DFT results

TiFe2BaO6 (space group R-3m, no. 166) | r2SCAN+U | formation energy: -2.29 eV/atom